| formula | space group | functional | result |
|---|---|---|---|
| Sr₂PdAl | R3m | r2SCAN+D3(BJ)-ATM+SOC | conventional cell volume (hexagonal axes) 407.7 Å³; number of atoms in the cell 12 |
| MgZn₃S₄ | Amm2 | r2SCAN-L | conventional cell volume 325.5 Å³; number of atoms in the cell 16 |
| KGeH3 | P21/m | DFT (r2SCAN) | conventional cell volume (Z = 2) 167.9 Å³; volume per atom 16.79 Å³ |
| InGaP₂ | Pmmn | PET-OMat-S (machine-learned potential) | conventional cell volume (8 atoms) 182.3 Å³ |